DFT results

MnIr5 (Cmmm); r2SCAN meta-GGA; DOS(EF) (with SOC) 0.76 per eV per atom; cohesive energy including spin-orbit coupling 6.03 eV atom⁻¹
CaAu3Sn2 (C2/m); r2SCAN meta-GGA; DOS(EF) (with SOC) 0.31 per eV per atom
Zr5Sn2C3 (R-3m); r2SCAN meta-GGA; DOS(EF) (with SOC) 0.27 per eV per atom
Cu3Mn4ThO12 (Im-3); r2SCAN+U; DOS(EF) (with SOC) 0.20 per eV per atom